{"compound": "Mg₂AgGa₃", "space_group": "#25", "method": "r²SCAN", "average Bader charge of Mg [e]": 1.58, "average Bader charge of Ag [e]": -1.04, "average Bader charge of Ga [e]": -0.71}
{"compound": "La₆P₂NTe₃", "space_group": "#12", "method": "r2SCAN+rVV10", "average Bader charge of La [e]": 1.58, "average Bader charge of P [e]": -1.86, "average Bader charge of N [e]": -1.88, "average Bader charge of Te [e]": -1.30}
{"compound": "NdP5", "space_group": "P21/m", "method": "r²SCAN", "average Bader charge of Nd [e]": 1.80, "average Bader charge of P [e]": -0.36}
{"compound": "Ba3AuIn3", "space_group": "C2/m", "method": "r²SCAN", "average Bader charge of Ba [e]": 1.16, "average Bader charge of Au [e]": -1.24, "average Bader charge of In [e]": -0.75}
{"compound": "SrFe3(CO3)4", "space_group": "R3", "method": "r2SCAN+U", "average Bader charge of Sr [e]": 1.68, "average Bader charge of Fe [e]": 1.57, "average Bader charge of C [e]": 2.38, "average Bader charge of O [e]": -1.32}
{"compound": "AcCdPO", "space_group": "#129", "method": "r²SCAN", "average Bader charge of Ac [e]": 2.17, "average Bader charge of Cd [e]": 0.50, "average Bader charge of P [e]": -1.22, "average Bader charge of O [e]": -1.44}
{"compound": "MgCoTeO₆", "space_group": "#149", "method": "r2SCAN+U", "average Bader charge of Mg [e]": 1.79, "average Bader charge of Co [e]": 1.71, "average Bader charge of Te [e]": 3.44, "average Bader charge of O [e]": -1.16}
{"compound": "Cu3Se2Cl2", "space_group": "P2/m", "method": "r²SCAN", "average Bader charge of Cu [e]": 0.62, "average Bader charge of Se [e]": -0.28, "average Bader charge of Cl [e]": -0.64}